Calculated properties

Co-Cu-Al compound Co4CuAl12 [No. 12] / r²SCAN / average QTAIM charge of Co -4.25 e / average QTAIM charge of Cu -1.27 e / average QTAIM charge of Al 1.52 e